DFT results

With r2SCAN+rVV10, we obtain for Ta3SI7 (P3m1, #156) a cell volume (Z = 1) of 335.7 Å³ and a volume per atom of 30.52 Å³. Calculations on MnCo4Pd (P2/m, #10) with N12 yield a unit cell volume of 69.81 Å³, a number of formula units Z of 1 and a volume per atom of 11.64 Å³.